[HSE06] tetragonal Rh2MnO6 [P42/mnm]: sizes of the largest moments within atomic spheres (Mn) = 2.64 μB, sizes of the largest moments within atomic spheres (Rh) = 0.49 μB, sizes of the largest moments within atomic spheres (O) = 0.16 μB
[rev-vdW-DF2] monoclinic AlB2N3 [Cm], -2% uniaxial strain along [100]: volume = 8.5 Å³ per atom
[r²SCAN] monoclinic BiRbO2 [C2/c]: field gradient Vzz (Rb) = -5.61 ×10²¹ V/m², field gradient's asymmetry (Rb) = 0.70, quadrupole coupling size (Rb) = 18.1 MHz, highest NQR line (Rb) = 9.75 MHz, field gradient Vzz (Bi) = -64.6 ×10²¹ V/m², field gradient's asymmetry (Bi) = 0.89
[r²SCAN] rhombohedral NbTiC2 [R-3m]: phonon-limited resistivity at 300 K along the best direction in r2SCAN, with any correction for spin-orbit coupling = 18.11 μΩ cm
[HSE06] triclinic SnAu8Sb2 [P-1]: calculated band gap = 0.00 eV
[HSE06] cubic Ta3Ba4NaO12 [Im-3m]: lattice constant a = 8.276 Å, density = 7.658 g/cm³, mean distance to the nearest neighbour = 2.168 Å, shortest distance from O to its first shell of neighbours = 1.888 Å, longest distance from O to its first shell of neighbours = 2.069 Å
[r²SCAN] hexagonal ZnHgSSe [P63mc]: lowest optical phonon at the zone centre (negative if imaginary) = 22.24 cm⁻¹
[r2SCAN with HSE06 band edges] cotunnite-type calcium difluoride, point defect Li_i (remark: further charges may be stable): unpaired electrons (charge +1) = 0.00, unpaired electrons (charge 0) = 1